DFT results

We ran r2SCAN+rVV10 with HSE06 band edges on a Te self-interstitial (Te$_\text{i}$) in BiSbTe$_{3}$ [P2/m, No. 10] (in the growth that favours it most) and found that its defect formation energy of the -2 charge state for E$_{F}$ at the valence band edge is 3.25 eV.
When Nb$_{4}$W$_{3}$Mo$_{2}$ [P$\bar{3}$m1, No. 164] is calculated with DFT (LDA), the near-Fermi-level density of states (DOS, window half-width ≈ 0.2 eV) is 0.531 states/eV per atom.
We ran DFT-r2SCAN on antiperovskite Nd$_{3}$InC and found that its average Bader charge of Nd is 1.36 e, its average Bader charge of In is -2.02 e and its average Bader charge of C is -2.05 e.
When a B$_{13}$C$_{2}$(01$\bar{1}$2)/MnIr(112) junction is calculated with r2SCAN+rVV10, the work of interfacial separation is 4.99 J/m², the shortest distance across the interface is 2.03 angstrom and the work function of B$_{13}$C$_{2}$ minus that of MnIr is 0.827 eV.
We ran DFT-r2SCAN on Na$_{2}$LaYSe$_{4}$ [P2/m, No. 10] (remark: doubtful) and found that its conduction-band effective mass is 0.55 m₀.
When KSb(PO$_{4}$)$_{2}$ [R$\bar{3}$, No. 148] (at 300 K) is calculated with DFT-r2SCAN, the a-axis lattice thermal conductivity of a single 100 nm grain is 2.3 W/m·K, the single-grain lattice thermal conductivity κ$_{l}$ (b axis, 100 nm grain) is 2.3 W/m·K and the intragrain lattice thermal conductivity along c for a grain size of 100 nm is 0.62 W/m·K.
When CoFeB metallic glass (atomic ratio Co:Fe:B = 38:38:24) is calculated with DFT-r2SCAN (remark: a learned potential made the glass), the specific heat capacity in the harmonic approximation at 500 K is 0.506 J/(g K) and the specific heat capacity in the harmonic approximation at 600 K is 0.516 J/(g K).
When Ti$_{6}$NiAs$_{2}$ [P$\bar{6}$2m, No. 189] is calculated with SevenNet-l3i5 (machine-learned potential), the Hill-averaged shear modulus G$_{H}$ is 36.47 GPa, the Young's modulus E in the Hill approximation is 99.12 GPa, the C11 is 150.5 GPa, the C12 is 99.73 GPa, the C13 is 98.61 GPa and the C33 is 158.1 GPa.
When KNaPaBr$_{6}$ [P$\bar{3}$1c, No. 163] is calculated with r2SCAN+rVV10 shifted to the HSE06 gap, the photon energy at which the direct absorption coefficient reaches 1 μm⁻¹ is 4.75 eV, the calculated offset of the absorption onset above the band gap is 1.34 eV, the photon energy at which the direct absorption coefficient reaches 10 μm⁻¹ is 5.86 eV, the α$_{dir}$(589 nm) is 0.00 per μm and the ideal solar cell efficiency for a 0.5 μm thick absorber with direct absorption only is 0.1 %.
We ran DFT-r2SCAN on La6CoRuSn2 [I4/mmm] and found that its unscreened free-carrier plasma energy ħω_p is 3.90 eV, its minimum unscreened ħω_p over polarizations is 3.78 eV, its position of the lowest plasmon resonance is 11.30 eV, its total solar absorptance of an opaque surface is 46 %, its visible light transmittance of a 10 nm film is 26 % and its width of the energy range where the principal components of Re ε differ in sign is 0.00 eV.
When La$_{2}$Zn$_{5}$Pb [Cmcm, No. 63] is calculated with DFT-r2SCAN, the mean energy for a set of vacant lattice sites is 1.37 eV.
When Ag$_{3}$SbO$_{4}$ [C222$_{1}$, No. 20] is calculated with DFT-HSE06, the calculated lowest direct bandgap is 1.36 eV.
We ran r2SCAN+rVV10 on AgAl2Te3Br [Cm] and found that its mean Bader basin volume V$_{Bader}$ of Ag is 25.5 Å^3, its mean Bader basin volume V$_{Bader}$ of Al is 8.1 Å^3, its mean Bader basin volume V$_{Bader}$ of Te is 47.0 Å^3 and its mean Bader basin volume V$_{Bader}$ of Br is 41.4 Å^3.
We ran r2SCAN+rVV10 on NbMoCo$_{5}$Al [Amm2, No. 38] and found that its atomic volume is 11.9 A^3/atom.
When BaAuAs [P63/mmc] is calculated with r2SCAN+rVV10, the u$_{rms}$ of Ba along c at 298 K is 0.096 angstrom, the rms vibrational amplitude of barium in a direction perpendicular to c at 298 K is 0.098 angstrom, the u$_{rms}$ of Au along c at 298 K is 0.104 angstrom, the rms vibrational amplitude of gold in a direction perpendicular to c at 298 K is 0.103 angstrom, the u$_{rms}$ of As along c at 298 K is 0.120 angstrom and the rms vibrational amplitude of arsenic in a direction perpendicular to c at 298 K is 0.084 angstrom.
When Fe$_{3}$Rh$_{7}$O$_{15}$ [P6$_{3}$/mcm, No. 193] is calculated with r2SCAN+U, by a search for non-collinear orders, the total magnetic moment allowing for noncollinear order is 0.00 μB per formula unit.
We ran DFT-r2SCAN on Sc$_{5}$HfGa$_{3}$ [P6$_{3}$/mcm, No. 193] and found that its atomic volume is 20.1 A^3/atom.
We ran TASK on La$_{2}$Ir$_{4}$GaSi$_{3}$ [P$\bar{4}$m2, No. 115] and found that its near-Fermi-level density of states (DOS, window half-width ≈ 0.2 eV) is 0.521 states/eV per atom.
We ran r2SCAN+rVV10 on NH$_{4}$Cl·NH$_{3}$ [Pca2$_{1}$, No. 29] and found that its heat of formation is -0.56 eV per atom.
We ran DFT-r2SCAN on a neutral Hf vacancy in Hf2InC MAX phase [P63/mmc] (Hf-rich) and found that its unrelaxed defect formation energy is 5.62 eV.
When rhombohedral Ga$_{2}$O$_{3}$(10$\bar{1}$1) on a Ca$_{3}$SnO(100) substrate is calculated with r2SCAN+rVV10 with HSE06 band edges, the valence-band offset (Ga$_{2}$O$_{3}$ minus Ca$_{3}$SnO) is -4.74 eV and the conduction-band offset (Ga$_{2}$O$_{3}$ minus Ca$_{3}$SnO) is -0.35 eV.
When KInPu$_{2}$Cl$_{8}$ [P2/m, No. 10] is calculated with r2SCAN+rVV10, the heat of formation is -2.20 eV per atom.
When amorphous Hf58La23Si14Al5 oxide is calculated with r2SCAN+rVV10 (remark: a learned potential made the glass; this method failed its lab check; its conductivities tend to be low), the thermal conductivity at 600 K from Allen-Feldman theory is 0.832 W/m·K.
When NdRhGe [Pnma, No. 62] is calculated with DFT-r2SCAN, the average Bader charge of Nd is 1.44 e, the average Bader charge of Rh is -0.96 e and the average Bader charge of Ge is -0.48 e.
When La$_{5}$SiBi$_{2}$ [Pnma, No. 62] is calculated with r2SCAN+rVV10, the magnetization M is 0.00 μB per atom.
When BaPt$_{4}$Ga$_{6}$ [P$\bar{6}$m2, No. 187] is calculated with DFT-r2SCAN, the heat of formation is -0.74 eV per atom.
When ScPt2 [I41/amd] is calculated with DFT-r2SCAN, the DOS at E$_{F}$ is 0.35 per eV per atom.
When Sr2Ir3O8 [R-3m] (double counting: following, bands: pbesol, kelvin: 600) is calculated with PBEsol+DMFT at 600 K, paramagnetic, the paramagnetic DMFT band gap is 0.0 eV, the m*/m$_{band}$ (DMFT) is 1.36, the Sommerfeld parameter γ per f.u. in dynamical mean-field theory (DMFT) is 42.7 mJ/(mol K²), the long-time local moment from DMFT is 0.31 μ_B and the DMFT instantaneous local magnetic moment is 1.329 μ_B.
We ran DFT-r2SCAN on SrPtN [P4$_{2}$/mmc, No. 131] and found that its elastic shear modulus is 48.9 GPa, its Young's modulus is 128 GPa, its negative ratio of transverse to axial strain is 0.30, its theoretical density is 8.74 g/cm3, its B is 97.8 GPa and its universal anisotropic index is 2.0.
When LiLaS$_{2}$ [P2$_{1}$/c, No. 14] is calculated with DFT-r2SCAN, the conduction-band effective mass is 0.91 m₀.
When Heusler TiCu$_{2}$Al is calculated with PET-OMat-S (machine-learned potential), the lowest zone-center optical phonon frequency (negative if imaginary) is 140.7 cm-1.
When Rb$_{2}$PtO$_{2}$ [I4/mmm, No. 139] is calculated with DFT-r2SCAN, the magnetization M is 0.00 μB per atom.